Simulation summary

LuCoC2 (Amm2) was studied in revPBE+D3, where its formation energy equals -0.36 eV per atom.
Within HSE06, Ba2Al3GaO8 (P1) is found to have a formation energy of -2.95 eV per atom.